Simulation summary

crystal & space group & observed & functional & result \\
\hline
calcium magnesium disilicate diopside & - & bulk modulus = 113 GPa (clinopyroxene, 298 K, adiabatic) & BLYP, Reuss's bound, as under hydrostatic pressure & bulk modulus K 83 GPa \\
RhCuSe$_4$ & P2/m, no. 10 & - & r²SCAN & a-axis lattice constant 4.964 Å; lattice constant b 3.637 Å; length of lattice vector c 6.872 Å \\